Computed values

## Zr2Si [I4/mcm]
MACE-MPA-0 (machine-learned potential) results
unit cell volume (12 atoms): 232.1 Å³

## rhombohedral Nb₂Fe₃Co [No. 166]
HSE results
remark: doubtful
unit cell volume (hexagonal axes, Z = 3): 256.6 Å³
volume per atom: 14.25 Å³

## rhombohedral NaTlO₂ [No. 166]
PET-MAD-S 1.6 (machine-learned potential) results
unit-cell volume (hexagonal axes, Z = 3): 160.6 Å³
volume per atom: 13.38 Å³

## hexagonal Y₂MnCo₃ [No. 194]
r²SCAN results
unit cell volume (Z = 2): 197.0 Å³
volume per atom: 16.42 Å³

## orthorhombic AlInPSb [No. 25]
GGA-PBE results
volume of the unit cell (4 atoms): 112.8 Å³

## VFe4Ir [C2/m]
r²SCAN results
unit cell volume: 151.1 Å³
number of formula units Z: 2

## monoclinic Mo₃MnN₄ [No. 10]
GGA-PBE results
cell volume: 77.20 Å³
number of atoms in the cell: 8

## NbW2Mo [F-43m]
MACE-MPA-0 (machine-learned potential) results
volume of the unit cell (16 atoms): 263.6 Å³
volume per atom: 16.47 Å³

## cubic Mn₅PdS₈ [No. 216]
r²SCAN results
unit cell volume (Z = 4): 1021 Å³

## La3Ir2Ge4 [C2/m]
r²SCAN results
unit cell volume (18 atoms): 414.0 Å³
volume per atom: 23.00 Å³

## InGa3N4 [Pmc21]
r²SCAN results
volume of the conventional unit cell (16 atoms): 197.6 Å³

## trigonal InAl₂NP₂ [No. 156]
GGA-PBEsol results
volume of the unit cell: 111.3 Å³
number of formula units Z: 1

## Cs3Sr2US6 [C2/m]
r2SCAN+rVV10 results
conventional cell volume: 749.0 Å³
number of atoms in the cell: 24

## trigonal YMgNi₂Si₂ [No. 164]
GGA-PBEsol results
unit cell volume (6 atoms): 91.92 Å³
volume per atom: 15.32 Å³

## rhombohedral Th₂N [No. 166]
GGA-PBEsol results
volume of the conventional unit cell (hexagonal axes): 200.5 Å³
number of atoms in the cell: 9
volume per atom: 22.28 Å³

## cubic LiGaC [No. 216]
SCAN results
unit cell volume: 123.4 Å³
number of atoms in the cell: 12
volume per atom: 10.29 Å³

## hexagonal LaPd₂Al₃ [No. 191]
r²SCAN results
cell volume (6 atoms): 111.5 Å³

## tetragonal CaAuAg₃ [No. 107]
HSE results
cell volume: 221.4 Å³
number of formula units Z: 2

## hexagonal TaC [No. 194]
PET-OMat-S (machine-learned potential) results
cell volume V (Z = 2): 52.79 Å³

## cubic ScGa [No. 221]
r²SCAN results
unit cell volume: 37.24 Å³
number of formula units Z: 1

## W2AlC [P63/mmc]
r²SCAN results
unit cell volume: 105.3 Å³
number of atoms in the cell: 8

## SnBr4 [P-43m]
PET-OMat-S+D3(BJ) (machine-learned potential) results
unit-cell volume: 185.2 Å³
number of atoms in the cell: 5

## monoclinic Pr₄Ni₃C₅ [No. 12]
r²SCAN results
volume of the conventional unit cell (Z = 2): 392.9 Å³

## trigonal SnGe₂ [No. 164]
LDA results
cell volume V: 152.7 Å³
number of formula units Z: 2

## orthorhombic Ta₃N₅ [No. 63]
r2SCANh results
unit cell volume (32 atoms): 407.0 Å³

## tetragonal ZnBAlS₄ [No. 82]
LDA results
conventional cell volume (Z = 2): 249.0 Å³

## KCuF4 [P21/m]
r²SCAN results
cell volume V (24 atoms): 338.9 Å³

## tetragonal La₃Ge₄Br [No. 115]
r2SCAN+rVV10 results
conventional cell volume: 214.6 Å³
number of atoms in the cell: 8
volume per atom: 26.83 Å³

## cubic Ba₄Sn₃PbO₁₂ [No. 229]
GGA-PBE results
volume of the conventional unit cell: 605.8 Å³
number of formula units Z: 2

## cubic CaPbScIn [No. 216]
optB88-vdW results
unit cell volume: 427.2 Å³
number of atoms in the cell: 16

## orthorhombic TaAu [No. 67]
LDA results
unit-cell volume: 134.5 Å³
number of atoms in the cell: 8
volume per atom: 16.82 Å³

## rhombohedral Ag₃TeS₃Cl [No. 160]
r2SCAN+rVV10 results
volume of the conventional unit cell (hexagonal axes, Z = 3): 588.7 Å³
volume per atom: 24.53 Å³